Simulation summary

[DFT-HSE06] Ag3 In1 Sc3 Se8 (No. 166): density of states N(E) averaged over approximately EF ± 0.4 eV = 0.345 states/eV per atom